First-principles data

| Formula | Symmetry | Method | Result |
|---|---|---|---|
| NiV2S4 | Fd-3m | r2SCAN meta-GGA | electric field gradient Vzz at Ni 0.00 ×10²¹ V/m²; electric field gradient Vzz at V 1.30 ×10²¹ V/m²; V quadrupolar asymmetry parameter ηQ 0.00; modulus of the vanadium nuclear quadrupole coupling e²Qq/h 1.63 MHz; highest pure quadrupole resonance frequency of vanadium 0.349 MHz; electric field gradient Vzz at S 1.78 ×10²¹ V/m² |
| Ta8Mn | I4/mmm | r2SCAN meta-GGA | electric field gradient Vzz at Mn 2.30 ×10²¹ V/m²; Mn quadrupolar asymmetry parameter ηQ 0.00; modulus of the manganese nuclear quadrupole coupling e²Qq/h 18.4 MHz; highest pure quadrupole resonance frequency of manganese 5.51 MHz |
| Al₂VO₅ | Cmcm | r2SCAN+U | electric field gradient Vzz at Al -2.15 ×10²¹ V/m²; Al quadrupolar asymmetry parameter ηQ 0.98; modulus of the aluminum nuclear quadrupole coupling e²Qq/h 7.64 MHz; highest pure quadrupole resonance frequency of aluminum 2.03 MHz; electric field gradient Vzz at V 11.3 ×10²¹ V/m²; V quadrupolar asymmetry parameter ηQ 0.28 |
| SrRhBi | P2₁/m | r2SCAN+rVV10 | electric field gradient Vzz at Bi 29.2 ×10²¹ V/m²; Bi quadrupolar asymmetry parameter ηQ 0.38; modulus of the bismuth nuclear quadrupole coupling e²Qq/h 298 MHz; highest pure quadrupole resonance frequency of bismuth 49.1 MHz |
| La₄GeTe₂Se | P2/m | r2SCAN+rVV10 | electric field gradient Vzz at Ge -0.82 ×10²¹ V/m²; Ge quadrupolar asymmetry parameter ηQ 0.84; modulus of the germanium nuclear quadrupole coupling e²Qq/h 3.87 MHz; highest pure quadrupole resonance frequency of germanium 0.606 MHz; electric field gradient Vzz at Se -1.42 ×10²¹ V/m²; Se quadrupolar asymmetry parameter ηQ 0.04 |
| ordered Zr₀.₅Ti₀.₅As₀.₅P₀.₅ | P6̄m2 | r2SCAN meta-GGA | electric field gradient Vzz at Zr -2.40 ×10²¹ V/m²; Zr quadrupolar asymmetry parameter ηQ 0.00; modulus of the zirconium nuclear quadrupole coupling e²Qq/h 10.2 MHz; highest pure quadrupole resonance frequency of zirconium 3.06 MHz; electric field gradient Vzz at Ti -1.80 ×10²¹ V/m²; Ti quadrupolar asymmetry parameter ηQ 0.00 |
| RbNp(SO₄)₂ | P2₁/c | r2SCAN+U | electric field gradient Vzz at Rb 1.42 ×10²¹ V/m²; Rb quadrupolar asymmetry parameter ηQ 0.81; modulus of the rubidium nuclear quadrupole coupling e²Qq/h 4.57 MHz; highest pure quadrupole resonance frequency of rubidium 2.52 MHz |
| Y₄GaSnO | Cmcm | r2SCAN meta-GGA | electric field gradient Vzz at O 2.64 ×10²¹ V/m²; O quadrupolar asymmetry parameter ηQ 0.01; modulus of the oxygen nuclear quadrupole coupling e²Qq/h 1.63 MHz; highest pure quadrupole resonance frequency of oxygen 0.490 MHz |